First-principles data

At the r2SCAN+rVV10 level, Cu3NaS2 (space group R-3m, no. 166) shows a unit cell volume (hexagonal axes, Z = 3) of 372.2 Å³.